Computed values

ordered Mg0.75Zn0.25O2 [R-3, no. 148], temperature: 300 by Boltzmann equation in r²SCAN => κ_l,avg at T = 300 K (r²SCAN) 15.0 W/m-K, minimum over directions of the lattice thermal conductivity κ_l at 300 K from r2SCAN Boltzmann transport 14.82 W/m-K, κ_L anisotropy (max/min) at 300 K from the r²SCAN phonon BTE 1.04, mean phonon Γ/ω at 300 K (r2SCAN BTE) 1.15 %, fractional contribution of intermode tunnelling to κ_ph at T = 300 K from the phonon Boltzmann equation in r2SCAN 3.28 %